Computed values

CaLaPdPt in Amm2; DFT-r2SCAN; mean interband ε2 from 800 to 2500 nm 20